Computed values

We ran r2SCAN meta-GGA on the (001) facet of BiPd2Ba (Pmmn) and found that its work function is 1.94 eV. We ran r2SCAN meta-GGA on the (11-24) surface of TiBeGe (P63/mmc) and found that its work function is 4.42 eV.